First-principles data

polar HfO₂ with a vacant four-coordinated site next to tin and niobium at a relative chemical potential Δμ(O) of −3.9 eV; VASP (PBEsol, Makov-Payne); thermal ionisation energy of the first trapped electron 2.55 eV; optical trap depth of the first electron 3.71 eV; effective Hubbard U of the defect -0.451 eV